NaBa3O [Amm2]
functional: DFT (r2SCAN)
unit cell volume: 471.9 Å³
number of formula units Z: 2
volume per atom: 47.19 Å³

SnSi7 [P-43m]
functional: MS2
volume of the unit cell: 172.8 Å³
number of formula units Z: 1

CdSe [Fm-3m]
functional: PBE+D3(BJ)
cell volume: 181.4 Å³
number of atoms in the cell: 8

YNi2Cu4 [I4/mmm]
functional: MACE-MPA-0 (machine-learned potential)
unit cell volume (Z = 2): 195.2 Å³

CdZnO2 [I-42d]
functional: DFT-PBEsol
conventional cell volume: 221.8 Å³
number of atoms in the cell: 16

Cs2K3Li3BaCaNi2As4S4 [P-1]
functional: r²SCANh
unit cell volume (40 atoms): 1046 Å³

Ca2ScRuO6 [Fm-3m]
functional: HSEsol
remark: not the ground state
volume of the unit cell (40 atoms): 476.7 Å³

Hf2WAl3 [R-3m]
functional: rev-vdW-DF2
unit cell volume (hexagonal axes): 314.4 Å³
number of formula units Z: 3

ScInN2 [Cm]
functional: SevenNet-0 (machine-learned potential)
unit cell volume: 366.4 Å³
number of formula units Z: 6
volume per atom: 15.27 Å³

ZnMn2O4 [I41/amd]
functional: HSE06+D3
cell volume (Z = 4): 296.8 Å³

K2TaWO6 [Fm-3m]
functional: DFT-PBE
unit cell volume (Z = 4): 508.4 Å³

Ta2VN3 [P-62c]
functional: r²SCAN+SOC
unit cell volume (Z = 2): 128.1 Å³
volume per atom: 10.68 Å³